First-principles data

orthorhombic HgS [Pnma], temperature: 600, carriers: electrons, doping: 19 by AMSET, without screening, in r2SCAN with spin-orbit coupling => AMSET electron drift mobility at T = 600 K 12 cm²/(V s), AMSET-predicted Seebeck coefficient α at 600 K for 10¹⁹ cm⁻³ electron doping -426 uV/K, n-type PF_max at 600 K calculated with AMSET 12.0 μW/(cm K²)